First-principles data

Calculations on Mn2Al3Si3O11(OH)3 (space group P21/m) with r²SCANh yield a unit cell volume (50 atoms) of 451.5 Å³ and a volume per atom of 9.030 Å³.